Simulation summary

## KAuHfTe3 in P21/m
r2SCAN+rVV10 results
Te 5s-band center vs. VBM (occupied states): -11.60 eV
Te 5p electron count per atom (filled states): 4.6
Te 5p-band center vs. VBM (occupied states): -3.03 eV

## C10H15N3O4 in Pc
r2SCAN+rVV10 results
stiffness coefficient c44: 5.1 GPa
stiffness coefficient c55: 11.7 GPa
stiffness coefficient c66: 4.0 GPa
stiffness coefficient c15: -7.8 GPa
stiffness coefficient c25: -3.5 GPa
stiffness coefficient c35: -2.6 GPa

## Mg2PtPd in P4/mmm
DFT (r2SCAN) results
near-Fermi-level density of states (DOS, window half-width ≈ 0.2 eV): 0.211 states/eV per atom
average band velocity magnitude at EF: 11.40 10⁵ m/s

## rock salt BaTe (210) in Fm-3m, BaTe termination above BaTe, from the bulk band edges
hybrid DFT (HSE06) results
E_vac − E_VBM: 4.81 eV
measured: BaTe (cubic, Fm-3m): surface ionisation energy = 4.8 eV (298 K, photoelectric threshold)